Computed values

1. Th2S5 [Pbcn], As on S's site, site 8d at 0.1 0.4 0.15, in the growth that favours it most: r2SCAN with HSE06 band edges (remark: further charges may be stable) defect formation energy at the valence band maximum (q = +3) 0.62 eV, defect formation energy at the valence band maximum (q = +2) 1.22 eV, defect formation energy at the valence band maximum (q = +1) 1.59 eV, defect formation energy at the valence band maximum (q = 0) 2.03 eV, defect formation energy at the valence band maximum (q = -1) 2.64 eV
2. O12P4RbTm [P2_1/c], Cl_O, 4e site at (0.16, 0.71, 0.1), most favorable growth conditions for the defect: r2SCAN with HSE06 band edges defect formation energy at the valence band maximum (q = +1) -2.17 eV, defect formation energy at the valence band maximum (q = 0) 2.41 eV, defect formation energy at the valence band maximum (q = -1) 6.46 eV
3. InLaO4Sr [Pca2_1], In_La, under the most favorable growth conditions for the defect: r2SCAN with HSE06 band edges defect formation energy at the valence band maximum (q = 0) 0.93 eV, defect formation energy at the valence band maximum (q = -1) 4.73 eV, defect formation energy at the valence band maximum (q = -2) 7.58 eV
4. Ag4K2S3 [C2/m], Sr_Ag, 4i site at (0.48, 0, 0.87), under the growth conditions most favorable for the defect: r2SCAN with HSE06 band edges defect formation energy at the valence band maximum (q = +1) 1.02 eV, defect formation energy at the valence band maximum (q = 0) 1.88 eV